DFT results

BaAlGeF [P4/nmm] was studied in DFT (r2SCAN), where its u_rms of Ba along c at 298 K equals 0.105 Å, its r.m.s. amplitude of thermal vibration of Ba transverse to the c-axis at T = 298 K equals 0.093 Å, its u_rms of Al along c at 298 K equals 0.105 Å, its r.m.s. amplitude of thermal vibration of Al transverse to the c-axis at T = 298 K equals 0.089 Å, its u_rms of Ge along c at 298 K equals 0.095 Å and its r.m.s. amplitude of thermal vibration of Ge transverse to the c-axis at T = 298 K equals 0.091 Å.

Within DFT (r2SCAN), BiAlO3 [Pcca] is found to have a Bi a-axis RMS displacement at 298 K of 0.078 Å, an rms vibrational amplitude of Bi in the b direction at 298 K of 0.085 Å, a u_rms of Bi along c at 298 K of 0.076 Å, an Al a-axis RMS displacement at 298 K of 0.071 Å, an rms vibrational amplitude of Al in the b direction at 298 K of 0.065 Å and a u_rms of Al along c at 298 K of 0.074 Å.

Within r²SCAN+rVV10, BiIn2Te4 [P4/nnc] is found to have a u_rms of Bi along c at 298 K of 0.137 Å, a r.m.s. amplitude of thermal vibration of Bi transverse to the c-axis at T = 298 K of 0.136 Å, a u_rms of In along c at 298 K of 0.107 Å, a r.m.s. amplitude of thermal vibration of In transverse to the c-axis at T = 298 K of 0.148 Å, a u_rms of Te along c at 298 K of 0.134 Å and a r.m.s. amplitude of thermal vibration of Te transverse to the c-axis at T = 298 K of 0.130 Å.

SrMgNiF6 [P-31c] was studied in r²SCAN+U, where its u_rms of F along c at 298 K equals 0.126 Å and its r.m.s. amplitude of thermal vibration of F transverse to the c-axis at T = 298 K equals 0.115 Å.